First-principles data

formula  symmetry  theory  result
CsLiMoSe4  F-43m  DFT (PBEsol)  cell volume V (28 atoms) 1284 Å³
Ti2MoSe3Te3  P3m1  r2SCAN+rVV10  cell volume V (Z = 1) 217.7 Å³